We ran DFT-r2SCAN on β-GaAlO$_{3}$ and found that its α$_{e}$ is 1.48, its binding energy of the electron polaron is 129 meV, its conduction-band polaron mass is 0.46 m₀, its valence-band Fröhlich constant is 5.06, its polaron binding energy E$_{p}$ (holes) is 467 meV and its average LO phonon energy is 85 meV. We ran DFT-r2SCAN on ordered Ba$_{1.5}$Sr$_{0.5}$MgTeO$_{6}$ (R3m) and found that its α$_{e}$ is 2.04, its binding energy of the electron polaron is 120 meV, its conduction-band polaron mass is 0.56 m₀, its valence-band Fröhlich constant is 4.66 and its polaron binding energy E$_{p}$ (holes) is 286 meV. We ran DFT-r2SCAN on Ca$_{2}$Pd$_{3}$O$_{8}$ (R$\bar{3}$m) and found that its α$_{e}$ is 1.32, its binding energy of the electron polaron is 87 meV, its valence-band Fröhlich constant is 2.11 and its polaron binding energy E$_{p}$ (holes) is 142 meV. When BaPr2ZnO5 (I4/mcm) is calculated with DFT-r2SCAN, the α$_{e}$ is 2.61, the binding energy of the electron polaron is 150 meV, the conduction-band polaron mass is 1.3 m₀, the valence-band Fröhlich constant is 3.37, the polaron binding energy E$_{p}$ (holes) is 197 meV and the polaronic hole mass is 3.2 m₀. We ran DFT-r2SCAN on CaSc2O4 (Cmcm) and found that its α$_{e}$ is 2.49, its binding energy of the electron polaron is 198 meV, its conduction-band polaron mass is 1.5 m₀, its valence-band Fröhlich constant is 4.04, its polaron binding energy E$_{p}$ (holes) is 337 meV and its average LO phonon energy is 77 meV. When ordered InAs$_{0.75}$P$_{0.25}$ (Pmm2) is calculated with r²SCAN+rVV10 and r²SCAN, the α$_{e}$ is 0.053, the binding energy of the electron polaron is 1.7 meV, the valence-band Fröhlich constant is 0.202, the polaron binding energy E$_{p}$ (holes) is 6.6 meV and the average LO phonon energy is 32 meV. We ran r²SCAN+rVV10 and r²SCAN on Sr2CaP2 (Cmc21) and found that its α$_{e}$ is 1.28, its binding energy of the electron polaron is 40 meV, its conduction-band polaron mass is 0.57 m₀, its valence-band Fröhlich constant is 1.63, its polaron binding energy E$_{p}$ (holes) is 52 meV and its polaronic hole mass is 0.90 m₀. When ordered Ga$_{0.25}$Al$_{0.75}$P (P$\bar{4}$3m) is calculated with DFT-r2SCAN, the α$_{e}$ is 0.341, the binding energy of the electron polaron is 20 meV, the conduction-band polaron mass is 0.65 m₀, the valence-band Fröhlich constant is 0.350, the polaron binding energy E$_{p}$ (holes) is 20 meV and the polaronic hole mass is 0.65 m₀. We ran DFT-r2SCAN on BaS$_{3}$O$_{9}$ (P2$_{1}$) and found that its α$_{e}$ is 17.2, its valence-band Fröhlich constant is 25.8 and its average LO phonon energy is 35 meV. We ran DFT-r2SCAN on TiFeRuGe (F$\bar{4}$3m) and found that its α$_{e}$ is 0.381, its binding energy of the electron polaron is 16 meV, its conduction-band polaron mass is 1.6 m₀, its valence-band Fröhlich constant is 0.156, its polaron binding energy E$_{p}$ (holes) is 6.6 meV and its polaronic hole mass is 0.30 m₀. When BaAlSiH (P3m1) is calculated with DFT-r2SCAN, the α$_{e}$ is 0.416, the binding energy of the electron polaron is 18 meV, the valence-band Fröhlich constant is 0.503, the polaron binding energy E$_{p}$ (holes) is 23 meV and the average LO phonon energy is 46 meV. We ran DFT-r2SCAN on Ho$_{3}$CuGeS$_{7}$ (P6$_{3}$) and found that its α$_{e}$ is 1.28, its binding energy of the electron polaron is 41 meV, its conduction-band polaron mass is 0.83 m₀, its valence-band Fröhlich constant is 1.59, its polaron binding energy E$_{p}$ (holes) is 51 meV and its polaronic hole mass is 1.3 m₀.